DFT results

## LaPd4Ge (Cmmm)
r2SCAN meta-GGA results
reflectivity (450 nm): 48 %
reflectivity (550 nm): 54 %
reflectivity (633 nm): 61 %
reflectivity (650 nm): 62 %

## tetragonal intermetallic YUPt₆ (P4/mmm)
r2SCAN meta-GGA results
reflectivity (450 nm): 62 %
reflectivity (550 nm): 57 %
reflectivity (633 nm): 52 %
reflectivity (650 nm): 51 %

## monoclinic iron cobalt phosphide (FeCoP₂) (P2₁/m)
r2SCAN meta-GGA results
reflectivity (450 nm): 41 %
reflectivity (550 nm): 47 %
reflectivity (633 nm): 49 %
reflectivity (650 nm): 49 %

## orthorhombic intermetallic La₂YAl₂ (Immm)
r2SCAN meta-GGA results
reflectivity (450 nm): 55 %
reflectivity (550 nm): 56 %
reflectivity (633 nm): 57 %
reflectivity (650 nm): 58 %

## hexagonal vanadium iron germanide (V₂Fe₃Ge) (P6₃/mmc)
r2SCAN meta-GGA results
reflectivity (450 nm): 52 %
reflectivity (550 nm): 54 %
reflectivity (633 nm): 54 %
reflectivity (650 nm): 55 %

## Ba3Zn8In3 (Immm)
r2SCAN meta-GGA results
reflectivity (450 nm): 65 %
reflectivity (550 nm): 67 %
reflectivity (633 nm): 68 %
reflectivity (650 nm): 68 %

## tetragonal Yb₃SbIBr₂ (P4/mmm)
r²SCAN+rVV10 results
reflectivity (450 nm): 20 %
reflectivity (550 nm): 22 %
reflectivity (633 nm): 21 %
reflectivity (650 nm): 20 %

## orthorhombic Au₂AgGeSe₄ (I222)
r²SCAN+rVV10 results
reflectivity (450 nm): 33 %
reflectivity (550 nm): 32 %
reflectivity (633 nm): 27 %
reflectivity (650 nm): 26 %

## monoclinic yttrium scandium arsenide (YSc₅As₆) (C2/m)
r2SCAN meta-GGA results
reflectivity (450 nm): 40 %
reflectivity (550 nm): 41 %
reflectivity (633 nm): 42 %
reflectivity (650 nm): 42 %

## monoclinic nickel zinc germanide (Ni₈ZnGe₂) (C2/m)
r2SCAN meta-GGA results
reflectivity (450 nm): 49 %
reflectivity (550 nm): 56 %
reflectivity (633 nm): 61 %
reflectivity (650 nm): 62 %

## tetragonal intermetallic Sr₂CaSn₉ (P4/mmm)
r2SCAN meta-GGA results
reflectivity (450 nm): 80 %
reflectivity (550 nm): 84 %
reflectivity (633 nm): 84 %
reflectivity (650 nm): 83 %

## La3Ir8In (R3m)
r2SCAN meta-GGA results
reflectivity (450 nm): 58 %
reflectivity (550 nm): 61 %
reflectivity (633 nm): 68 %
reflectivity (650 nm): 68 %

## orthorhombic intermetallic Li₅Ca₇Sn₁₁ (Cmcm)
r2SCAN meta-GGA results
reflectivity (450 nm): 46 %
reflectivity (550 nm): 47 %
reflectivity (633 nm): 44 %
reflectivity (650 nm): 44 %

## rhombohedral intermetallic Ca₂Cu₁₇ (R3̄m)
r2SCAN meta-GGA results
reflectivity (450 nm): 57 %
reflectivity (550 nm): 59 %
reflectivity (633 nm): 68 %
reflectivity (650 nm): 71 %

## Ca2MgGeN (P4/mmm)
r2SCAN meta-GGA results
reflectivity (450 nm): 33 %
reflectivity (550 nm): 27 %
reflectivity (633 nm): 33 %
reflectivity (650 nm): 35 %

## tetragonal intermetallic Sr₂Mg₄Zn₃Al (P4̄m2)
r2SCAN meta-GGA results
reflectivity (450 nm): 57 %
reflectivity (550 nm): 60 %
reflectivity (633 nm): 70 %
reflectivity (650 nm): 73 %